Computed values

| formula | symmetry | theory | remark | result |
|---|---|---|---|---|
| orthorhombic Al₄CO₄ | Cmc2₁ | MACE-MPA-0 (machine-learned potential) | - | conventional cell volume 453.3 Å³; number of atoms in the cell 36 |
| CdHgBr4 | P-4m2 | PBEsol+D3(BJ) | - | conventional cell volume (6 atoms) 183.1 Å³ |
| orthorhombic Ca₂CdBi₂ | Cmc2₁ | DFT-r2SCAN | - | conventional cell volume (20 atoms) 629.6 Å³; volume per atom 31.48 Å³ |
| tetragonal Na₂MoSe₄ | I4̄2m | DFT-r2SCAN | - | conventional cell volume 416.5 Å³; number of atoms in the cell 14 |
| rhombohedral WSi₂P₄ | R3m | DFT-r2SCAN | - | conventional cell volume (hexagonal axes) 401.5 Å³; number of atoms in the cell 21 |
| wurtzite CuH | - | optB86b-vdW | - | conventional cell volume 31.96 Å³; number of atoms in the cell 4 |
| cubic TiRhCuIn | F4̄3m | DFT-r2SCAN | - | conventional cell volume (Z = 4) 245.3 Å³ |
| monoclinic Ba₂CuV₂O₈ | C2/m | r2SCAN+U | - | conventional cell volume (Z = 2) 447.7 Å³; volume per atom 17.22 Å³ |
| Zn3Co2MnO6 | Pm | r2SCAN+U | - | conventional cell volume (12 atoms) 144.8 Å³; volume per atom 12.07 Å³ |
| tetragonal BaLa₂Ag₃ | P4/mmm | vdW-DF2 | - | conventional cell volume (6 atoms) 192.4 Å³ |
| hexagonal B₄N₃P | P6̄m2 | PET-OMat-S+D3(BJ) (machine-learned potential) | - | conventional cell volume (Z = 1) 85.34 Å³; volume per atom 10.67 Å³ |
| CrMoO6 | P4/n | PET-MAD-S 1.6 (machine-learned potential) | - | conventional cell volume (Z = 2) 212.7 Å³; volume per atom 13.29 Å³ |
| Mg2La2Sb2P | I4/mmm | DFT (LDA) | - | conventional cell volume 370.8 Å³; number of atoms in the cell 14; volume per atom 26.49 Å³ |
| NaCl-type YbS | - | PBE+D3(BJ)-ATM | - | conventional cell volume 166.5 Å³; number of formula units Z 4; volume per atom 20.81 Å³ |
| dhcp Fe | P63/mmc | PW91 | doubtful | conventional cell volume 40.92 Å³; number of atoms in the cell 4 |
| monoclinic Ti₃AuC | P2₁/m | DFT-r2SCAN | - | conventional cell volume (Z = 2) 144.6 Å³ |